KGdCuO$_{3}$ (Immm) by r2SCAN+U (remark: with a line 89% as strong at 286 cm⁻¹) -> strongest infrared line 369 cm⁻¹